Calculated properties

r2SCAN+rVV10 gives CuGa4AlTe8 [P-42m] a unit cell volume (Z = 1) of 417.1 Å³ and a volume per atom of 29.79 Å³.
DFT-PBEsol gives cubic Pt3Zn7 [Im-3m] a unit cell volume (40 atoms) of 667.1 Å³.
DFT (r2SCAN) gives CuAu-I ordered InGaAs2 [P-4m2] a unit cell volume (4 atoms) of 102.1 Å³.
DFT-PBE predicts that In2Ga2PSb3 [R3m] has a unit cell volume (hexagonal axes) of 740.3 Å³, a number of formula units Z of 3 and a volume per atom of 30.85 Å³.
optB88-vdW predicts that orthorhombic RuF2Br2 [Cmmm] (remark: not the ground state) has a unit cell volume (10 atoms) of 188.8 Å³ and a volume per atom of 18.88 Å³.
Stillinger-Weber (force field) gives cubic CdZn3Te4 [P-43m] a unit cell volume of 237.5 Å³ and a number of atoms in the cell of 8.
MACE-MPA-0 (machine-learned potential) predicts that orthorhombic Cd3Zn2Te5 [Imm2] has a unit cell volume of 676.3 Å³ and a number of formula units Z of 2.
PBE+U gives Cd2Ni2OF6 [Fd-3m] a unit cell volume (88 atoms) of 1118 Å³.
DFT (r2SCAN) predicts that orthorhombic SrPtAs2O5 [Pnma] has a unit cell volume (Z = 4) of 625.0 Å³.
EAM (force field) gives hexagonal close-packed Zr a unit cell volume (2 atoms) of 46.37 Å³.
DFT (r2SCAN) gives cubic CoAuAl2 [Fm-3m] a unit cell volume of 217.8 Å³, a number of atoms in the cell of 16 and a volume per atom of 13.61 Å³.
PET-OMat-S+D3(BJ) (machine-learned potential) predicts that ZrCl4 [P2/c] has a unit cell volume (Z = 2) of 276.6 Å³ and a volume per atom of 27.66 Å³.